Computed values

r²SCAN+D3(BJ) gives Ga substituting for Ta (14-fold site) in Ta2Se (P4/nmm) (1 in 16) a density of states within about 0.4 eV of the Fermi level of 0.526 states/eV per atom.